DFT results

DFT (r2SCAN) predicts that the (01-15) surface of BiZnO3 (R3) has an E_surf of 0.48 J/m2.
DFT (r2SCAN) predicts that Sr8O9 (P4/mmm) has an average volume per atom of 16.8 Å³/atom.
r2SCAN+rVV10 predicts that Zr2MnTl2Se6 (C2/m) has an n-type DOS effective mass of 2.9 m0, a NC (300 K) of 1.2e+20 per cm³, an energy of the next same-spin conduction band above the lowest conduction band of 0.03 eV, a hole mass of 0.60 m0, a DOS effective mass m*_DOS (holes) of 1.4 m0 and a 300 K effective density of valence-band states NV of 4e+19 per cm³.
hybrid DFT (HSE06) gives Sr on Si's site in 3C-SiC (F-43m) a (+2/+1) defect level above the top of the valence band of 0.47 eV, a (+2/+1) defect level below the bottom of the conduction band of 1.76 eV, a (+1/0) defect level above the top of the valence band of 1.00 eV, a (+1/0) defect level below the bottom of the conduction band of 1.23 eV, a (0/−1) defect level above the top of the valence band of 1.55 eV and a (0/−1) defect level below the bottom of the conduction band of 0.68 eV.
DFT (r2SCAN) gives IrRhYGe2 (I-4m2) an elastic stiffness constant C11 of 255 GPa, an elastic stiffness constant C12 of 120 GPa, an elastic stiffness constant C13 of 102 GPa, an elastic stiffness constant C33 of 249 GPa, an elastic stiffness constant C44 of 75.4 GPa and an elastic stiffness constant C66 of 109 GPa.
HSEsol gives NaBaP (P63/mmc) a magnetic moment per atom of 0.00 μB/atom.
DFT (r2SCAN) gives a randomly substituted solid solution of Mn3Ni0.5Cu0.5N (Pm-3m) a formation energy of -0.35 eV atom⁻¹.
WC gives Sn2PbSrO6 (I-42m) (-1.5% isotropic strain within the (100) plane) a conduction-band effective mass of 0.41 m0.
DFT (r2SCAN) predicts that BaGaO(BO3) (Pccn) has an electron m* (∥ c) of 0.49 m0, an electron effective mass along [010] of 0.53 m0 and an electron effective mass along a of 0.56 m0.
DFT (r2SCAN) gives BeZnO2 (1 0 2) (I-42d) (outermost layer O, subsurface Zn2Be2O2) a surface relaxation Δz of the outer O atoms (relative to the slab center, outward positive) of -0.04 Å.
AM05 gives β-PtO2 (Pnnm) (-4.5% uniaxial deformation along [001]) an average volume per atom of 10.6 Å³/atom.
r2SCAN+rVV10 predicts that TiZrTe3 (P21/m) (remark: metallic, and in good metals electrons carry most of the heat) has a bulk-to-shear modulus ratio of 1.55, a P-wave velocity VP of 3.76 km s⁻¹, a transverse speed of sound of 2.22 km s⁻¹, an average acoustic velocity of 2.46 km s⁻¹, a TD of 244 K and a minimum lattice thermal conductivity κ_min of 0.51 W/m-K.